We ran PBEsol on TlGaTe2 (thallium gallium telluride) (I4/mcm) and found that its cell volume V (16 atoms) is 471.5 Å³.
When GeO2 (germanium dioxide) (I-4m2) is calculated with MACE-MPA-0 (machine-learned potential), the cell volume V is 429.9 Å³ and the number of formula units Z is 8.
We ran r2SCAN on Cs2Zr2O5 (P-6m2) and found that its cell volume V is 372.4 Å³ and its number of atoms in the cell is 18.
We ran r2SCAN on Bi2 Ni1 Ti4 (I4/mcm) and found that its cell volume V (28 atoms) is 543.8 Å³.
We ran PET-MAD-S 1.6 (machine-learned potential) on Ca1 Rh3 Sn2 (P6/mmm) and found that its cell volume V is 119.3 Å³, its number of formula units Z is 1 and its volume per atom is 19.88 Å³.
When Bi1 Ga2 Sb5 Sn2 Zn2 (C2) is calculated with GAM, the cell volume V is 828.3 Å³ and the number of atoms in the cell is 24.
We ran r²SCAN+rVV10 on SrAg2Br4 (C2/m) and found that its cell volume V (Z = 2) is 432.5 Å³ and its volume per atom is 30.89 Å³.
When Al2 Si2 Sn1 (Pmm2) is calculated with r2SCAN, the cell volume V (Z = 16) is 1655 Å³.
We ran r2SCAN on Fe9 Sn7 (R-3m) and found that its cell volume V (hexagonal axes) is 826.1 Å³ and its number of formula units Z is 3.
We ran r²SCAN+D3(BJ)-ATM on Al1 O3 Si1 (P-31m) and found that its cell volume V (10 atoms) is 112.2 Å³.
We ran SG4 on S1 Se3 Sr6 Te2 (C2/m) and found that its cell volume V (Z = 2) is 753.1 Å³.
We ran OFR2 on Co1 Cu4 Ti3 (P4mm) and found that its cell volume V is 103.1 Å³, its number of formula units Z is 1 and its volume per atom is 12.89 Å³.
When GdPtPO (P4/nmm) is calculated with PBEsol, the cell volume V is 128.3 Å³ and the number of atoms in the cell is 8.
When Sb3As (R-3m) is calculated with r²SCAN+rVV10, the cell volume V (hexagonal axes) is 317.5 Å³ and the number of formula units Z is 3.
When P1 Yb2 (R-3m) is calculated with r2SCAN, the cell volume V (hexagonal axes, Z = 3) is 267.9 Å³.
We ran PET-MAD-S 1.6 (machine-learned potential) on Hg1 Mg1 Se2 (R3m) and found that its cell volume V (hexagonal axes) is 336.3 Å³ and its number of formula units Z is 3.
When As1 C2 Se1 Ti4 (P-6m2) is calculated with HSE06, the cell volume V is 104.6 Å³ and the number of formula units Z is 1.
When Si1 Ta1 Ti1 (P3212) is calculated with PBEsol, the cell volume V (Z = 3) is 140.5 Å³.
We ran optB88-vdW on TiAgNiAl (F-43m) and found that its cell volume V is 235.3 Å³ and its number of atoms in the cell is 16.
When Br1 Sb1 Sn1 (P3m1) is calculated with rVV10 (remark: doubtful: it relaxed to a cell whose proportions differ from the given one's by over 8%), the cell volume V is 99.86 Å³ and the number of formula units Z is 1.
When Er2 Os1 Pt1 (Fm-3m) is calculated with r2SCAN, the cell volume V is 311.5 Å³ and the number of formula units Z is 4.
When Au1 Ni2 Pt1 Si2 (P3m1) is calculated with PBEsol, the cell volume V is 82.22 Å³ and the number of formula units Z is 1.
We ran r2SCAN on B4 C4 Nb7 (Immm) and found that its cell volume V (30 atoms) is 327.9 Å³.
We ran MACE-MPA-0 (machine-learned potential) on Ca2Cd4Zn3Ga (P-4m2) and found that its cell volume V is 229.0 Å³ and its number of formula units Z is 1.
We ran PBE on Fe2 Mn1 (P-3m1) and found that its cell volume V is 31.50 Å³ and its number of atoms in the cell is 3.
We ran r2SCAN on Lu1 Ru1 Zn4 (F-43m) and found that its cell volume V is 357.6 Å³, its number of formula units Z is 4 and its volume per atom is 14.90 Å³.
When Ag1 Au1 Mg2 (P4/mmm) is calculated with PET-MAD-S 1.6 (machine-learned potential), the cell volume V is 70.52 Å³, the number of atoms in the cell is 4 and the volume per atom is 17.63 Å³.
When C1 Si2 Te1 (P-421m) is calculated with r2SCAN, the cell volume V (8 atoms) is 158.8 Å³.
We ran r²SCAN-L on Mo2 N4 Ta1 W1 (P-3m1) and found that its cell volume V (Z = 1) is 82.68 Å³.
We ran HSE06 on CsSn2(AsO4)3 (R-3) and found that its cell volume V (hexagonal axes, Z = 6) is 1639 Å³.
When In1 P1 Si2 (Pmm2) is calculated with r²SCAN+rVV10, the cell volume V is 270.8 Å³ and the number of formula units Z is 3.
When F3 N3 Sb4 (C2/m) is calculated with PBE, the cell volume V (20 atoms) is 335.5 Å³.